{"compound": "K6O7Si2", "space_group": "P21/c, No. 14", "method": "r2SCAN meta-GGA", "conventional cell volume (Z = 2) [Å³]": 508.4}
{"compound": "Al6Cu7", "space_group": "R-3m, No. 166", "method": "EAM (force field)", "conventional cell volume (hexagonal axes, Z = 3) [Å³]": 564.3}
{"compound": "TiSi2C3", "space_group": "I-4m2", "method": "DFT (PBE)", "conventional cell volume (12 atoms) [Å³]": 136.9, "volume per atom [Å³]": 11.41}
{"compound": "Zn16S15Cl", "space_group": "I-43m", "method": "r2SCAN meta-GGA", "conventional cell volume [Å³]": 1283, "number of formula units Z": 2}
{"compound": "Se4Te2Ti2Zr", "space_group": "P-3m1, No. 164", "method": "vdW-DF2", "conventional cell volume [Å³]": 256.3, "number of formula units Z": 1, "volume per atom [Å³]": 28.48}
{"compound": "luberoite (Pt5Se4)", "method": "DFT (PBEsol)", "conventional cell volume (18 atoms) [Å³]": 330.6}
{"compound": "BaPdSe2", "space_group": "Cmcm, No. 63", "method": "AM05", "conventional cell volume [Å³]": 449.2, "number of atoms in the cell": 16}
{"compound": "rhombohedral antimony(III) telluride", "method": "HSE06+D3", "conventional cell volume (hexagonal axes, Z = 3) [Å³]": 456.4}
{"compound": "InN2Sc", "space_group": "P4/mmm, No. 123", "method": "MACE-MPA-0 (machine-learned potential)", "conventional cell volume [Å³]": 49.01, "number of formula units Z": 1}
{"compound": "Ca3NAs", "space_group": "Pnma", "method": "DFT (PBEsol)", "conventional cell volume [Å³]": 418.7, "number of atoms in the cell": 20}
{"compound": "C2InKN4", "space_group": "C2/m, No. 12", "method": "r2SCAN meta-GGA", "conventional cell volume (Z = 2) [Å³]": 242.7}
{"compound": "Rb3AuBi4", "space_group": "P-4m2", "method": "DFT (PBE)", "conventional cell volume (Z = 1) [Å³]": 330.6}